monoclinic Sr2Te3O8 (C2/c) by DFT-r2SCAN → volume of the unit cell 1127 Å³, number of formula units Z 4
zinc-blende CdTe (F-43m) by DFT-PBE → volume of the conventional unit cell (Z = 4) 290.0 Å³, volume per atom 36.25 Å³
rhombohedral In2S3 (R-3c) by DFT-PBE → unit cell volume (hexagonal axes) 687.9 Å³, number of formula units Z 6
CuAu-ordered Ga2AsSb (P-4m2) by DFT-PBEsol → unit-cell volume (4 atoms) 102.3 Å³
cubic PbGeO3 (Pm-3m) by DFT-r2SCAN → unit-cell volume (5 atoms) 56.65 Å³, volume per atom 11.33 Å³
orthorhombic AlTi5 (Cmmm) by DFT-PBEsol (remark: doubtful: it relaxed to a cell whose proportions differ from the given one's by over 8%) → cell volume (Z = 2) 195.3 Å³
monoclinic OsO2 (P21/c) by DFT-r2SCAN → unit cell volume 192.1 Å³, number of atoms in the cell 18
SnGeSe2 (R-3m) by DFT (LDA) → unit cell volume (hexagonal axes, 12 atoms) 288.7 Å³